DFT results

Formula & Space group & Theory & Result \\
\hline
Sc$_{4}$Ti$_{3}$O$_{12}$ & P-1, triclinic & r2SCAN & nearest-neighbour Ti–O distance 1.85 Å; nearest-neighbour Sc–O distance 2.02 Å \\
La$_{3}$Ag$_{8}$Al$_{3}$ & C2/m, monoclinic & r2SCAN & nearest-neighbour Ag–Al distance 2.63 Å; nearest-neighbour La–Ag distance 3.17 Å \\
SrPtCl$_{6}$ & C2/c, monoclinic & r²SCAN+rVV10 & nearest-neighbour Pt–Cl distance 2.33 Å; nearest-neighbour Sr–Cl distance 2.97 Å \\
Pd$_{4}$Ag$_{3}$Ga & I4/mmm, tetragonal & r2SCAN & nearest-neighbour Pd–Ag distance 2.67 Å; nearest-neighbour Pd–Ga distance 2.67 Å \\
Ca2I3Br & P-3m1 & r²SCAN+rVV10 & nearest-neighbour Ca–Br distance 2.93 Å; nearest-neighbour Ca–I distance 3.12 Å \\
BaCoOsO$_{6}$ & P312, trigonal & r²SCAN+U & nearest-neighbour Os–O distance 1.88 Å; nearest-neighbour Co–O distance 1.89 Å; nearest-neighbour Ba–O distance 2.68 Å \\
Au$_{6}$Zn & P4/mmm, tetragonal & r2SCAN & Au–Au nearest-neighbor distance 2.81 Å; nearest-neighbour Au–Zn distance 2.82 Å \\
TiAs2 & I4/mcm & r2SCAN & As–As nearest-neighbor distance 2.41 Å; nearest-neighbour Ti–As distance 2.71 Å \\
MgNiAl$_{3}$ & Pnma, orthorhombic & r2SCAN & nearest-neighbour Ni–Al distance 2.37 Å; nearest-neighbour Mg–Ni distance 2.75 Å \\
CrMn$_{2}$SnN & P4/mmm, tetragonal & r2SCAN & nearest-neighbour Mn–N distance 2.05 Å; nearest-neighbour Cr–N distance 2.07 Å; nearest-neighbour Cr–Sn distance 2.90 Å \\
Ni$_{2}$I$_{3}$Br & C2/m, monoclinic & r²SCAN+U+rVV10 & nearest-neighbour Ni–Br distance 2.59 Å; nearest-neighbour Ni–I distance 2.72 Å \\
SrVO3 & P-1 & r²SCAN+U & nearest-neighbour V–O distance 1.71 Å; nearest-neighbour Sr–O distance 2.50 Å \\